Compound & Symmetry & Functional & Calculated energy gap [eV] \\
\hline
Sr$_2$GeAsSb & P$\bar{1}$ & rVV10 & 0.00 \\